Computed values

When tetragonal SiC3 (space group P-4m2) is calculated with DFT-LDA, the unit cell volume is 31.30 Å³, the number of atoms in the cell is 4 and the volume per atom is 7.826 Å³. When TlCdSbCl6 (space group P312) is calculated with r²SCAN, the unit cell volume (9 atoms) is 286.0 Å³ and the volume per atom is 31.78 Å³. When triclinic In4SiGe3O14 (space group P1) is calculated with MACE-MPA-0+D3(BJ) (machine-learned potential), the cell volume is 282.8 Å³, the number of formula units Z is 1 and the volume per atom is 12.86 Å³. When cubic Na2WS4 (space group Fd-3m) is calculated with GGA-PBE, the conventional cell volume (56 atoms) is 1409 Å³. We ran r²SCAN on Ta8Mg (space group I4/mmm) and found that its volume of the unit cell is 328.9 Å³, its number of formula units Z is 2 and its volume per atom is 18.27 Å³. When Si4O7Te (space group P-3) is calculated with r²SCAN, the unit cell volume is 1467 Å³ and the number of formula units Z is 6. We ran PET-MAD-S 1.6 (machine-learned potential) on orthorhombic LiGe2As3 (space group Imm2) and found that its volume of the unit cell is 277.2 Å³ and its number of atoms in the cell is 12. We ran GGA-PBEsol on orthorhombic MoRu4Al3 (space group Fmmm) (remark: doubtful: it relaxed to a cell whose proportions differ from the given one's by over 8%) and found that its volume of the conventional unit cell (32 atoms) is 432.5 Å³. When tetragonal ScBiO2I2 (space group P4mm) is calculated with SevenNet-l3i5+D3(BJ) (machine-learned potential), the cell volume V is 137.2 Å³ and the number of formula units Z is 1. We ran SevenNet-0 (machine-learned potential) on orthorhombic NdCN2F (space group Cmcm) and found that its cell volume V (Z = 4) is 259.8 Å³ and its volume per atom is 12.99 Å³. When MgCo6P4 (space group P-6m2) is calculated with r²SCAN, the volume of the conventional unit cell is 122.1 Å³ and the number of formula units Z is 1. We ran DFT-LDA on SrCu2Al3 (space group P6/mmm) and found that its volume of the unit cell (Z = 1) is 101.8 Å³. When Zn2AlInN2O2 (space group Pc) is calculated with DFT-LDA, the unit cell volume (16 atoms) is 189.9 Å³ and the volume per atom is 11.87 Å³. When TiSi (space group P63/mmc) is calculated with PET-OMAD-S (machine-learned potential), the unit cell volume (4 atoms) is 58.43 Å³. We ran r²SCAN on cubic ScMn2 (space group Fd-3m) and found that its unit cell volume is 416.2 Å³ and its number of atoms in the cell is 24. We ran DFT-LDA on hexagonal NbRuZn (space group P6_3/mmc) and found that its volume of the unit cell is 85.85 Å³, its number of formula units Z is 2 and its volume per atom is 14.31 Å³.